Computed values

HSE06 hybrid DFT predicts that TaBe2RbCs2O6 (P-3m1) has a conventional cell volume (Z = 1) of 190.3 Å³.

SevenNet-0 (machine-learned potential) predicts that SnPb2S2Se (P3m1) has a volume of the unit cell (Z = 1) of 164.1 Å³ and a volume per atom of 27.35 Å³.

SCAN gives MoCaBa2O6 (Fm-3m) a unit cell volume of 593.7 Å³ and a number of atoms in the cell of 40.

MS2 gives Mo4Y2O15 (P21/c) a volume of the conventional unit cell (42 atoms) of 670.3 Å³.